According to r2SCAN with spin–orbit coupling, electrons in YHSe (P-6m2) has a highest power factor over relaxation time (with a coefficient of at least 100 microvolt per K, 300 K) of 2.5 ×10¹⁰ W/(m K² s) and a highest power factor over relaxation time (with a coefficient of at least 100 microvolt per K, 600 K) of 24 ×10¹⁰ W/(m K² s).

At the HSE06 with spin–orbit coupling level, conduction electrons in SBN50 (BaSrNb4O12) (P4/mmm, no. 123) shows a highest power factor over relaxation time (300 K) of 22 ×10¹⁰ W/(m K² s), a highest power factor over relaxation time (600 K) of 63 ×10¹⁰ W/(m K² s) and a highest power factor over relaxation time (900 K) of 100 ×10¹⁰ W/(m K² s).

At the HSE06 with spin–orbit coupling level, conduction electrons in SrZrTeO6 (P-31c, no. 163) shows a highest power factor over relaxation time (with a coefficient of at least 100 microvolt per K, 300 K) of 6.7 ×10¹⁰ W/(m K² s).

According to r2SCAN with spin–orbit coupling, mobile holes (h⁺) in MgHgTe2 (P-4m2, no. 115) (remark: The undoped crystal's own electrons and holes change the coefficient by 10 μV/K or more up to 10¹⁸ per cm³ at 900 K, and the second set's often at heavier doping and lower temperature too. Those values hang on the gap, and on giving electrons and holes the same relaxation time. r2SCAN usually makes a gap too narrow. HSE06 gives these bands a gap of 1.13 eV) has a highest power factor over relaxation time (300 K) of 6.4 ×10¹⁰ W/(m K² s), a highest power factor over relaxation time (600 K) of 19 ×10¹⁰ W/(m K² s) and a highest power factor over relaxation time (900 K) of 37 ×10¹⁰ W/(m K² s).

At the r2SCAN with spin–orbit coupling level, conduction electrons in LiGeBO4 (I-4, no. 82) shows a highest power factor over relaxation time (300 K) of 3.1 ×10¹⁰ W/(m K² s), a highest power factor over relaxation time (600 K) of 8.6 ×10¹⁰ W/(m K² s) and a highest power factor over relaxation time (900 K) of 15 ×10¹⁰ W/(m K² s).

According to HSE06 with spin–orbit coupling, conduction electrons in YBi2O4Cl (P4/mmm, no. 123) has a highest power factor over relaxation time (300 K) of 2.4 ×10¹⁰ W/(m K² s), a highest power factor over relaxation time (600 K) of 6.7 ×10¹⁰ W/(m K² s) and a highest power factor over relaxation time (900 K) of 12 ×10¹⁰ W/(m K² s).

According to HSE06 with spin–orbit coupling, electrons in Ag2GeTe2S (Cmc21) has a highest power factor over relaxation time (300 K) of 7.2 ×10¹⁰ W/(m K² s), a highest power factor over relaxation time (600 K) of 16 ×10¹⁰ W/(m K² s) and a highest power factor over relaxation time (900 K) of 21 ×10¹⁰ W/(m K² s).

At the r2SCAN with spin–orbit coupling level, conduction electrons in BaSr3Zr4O12 (Pm, no. 6) shows a highest power factor over relaxation time (with a coefficient of at least 100 microvolt per K, 300 K) of 12 ×10¹⁰ W/(m K² s).

According to r2SCAN with spin–orbit coupling, mobile holes (h⁺) in RuPSe (P2_1/c, no. 14) (remark: The undoped crystal's own electrons and holes change the coefficient by 10 μV/K or more up to 10¹⁹ per cm³ at 600 K and up to 10²⁰ at 900 K, and the second set's often at heavier doping and lower temperature too. Those values hang on the gap, and on giving electrons and holes the same relaxation time. r2SCAN usually makes a gap too narrow. HSE06 gives these bands a gap of 0.81 eV) has a highest power factor over relaxation time (with a coefficient of at least 100 microvolt per K, 600 K) of 14 ×10¹⁰ W/(m K² s).

According to r2SCAN with spin–orbit coupling, electrons in BaLu2O4 (Pnma) has a highest power factor over relaxation time (300 K) of 4.0 ×10¹⁰ W/(m K² s), a highest power factor over relaxation time (600 K) of 11 ×10¹⁰ W/(m K² s) and a highest power factor over relaxation time (900 K) of 20 ×10¹⁰ W/(m K² s).

According to HSE06 with spin–orbit coupling, conduction electrons in GaTiSbO6 (P4_2nm, no. 102) has a highest power factor over relaxation time (600 K) of 16 ×10¹⁰ W/(m K² s) and a highest power factor over relaxation time (900 K) of 28 ×10¹⁰ W/(m K² s).

At the HSE06 with spin–orbit coupling level, conduction electrons in yttrium indium oxide (YInO3) (R-3c, no. 167) shows a highest power factor over relaxation time (300 K) of 2.7 ×10¹⁰ W/(m K² s), a highest power factor over relaxation time (600 K) of 7.6 ×10¹⁰ W/(m K² s) and a highest power factor over relaxation time (900 K) of 14 ×10¹⁰ W/(m K² s).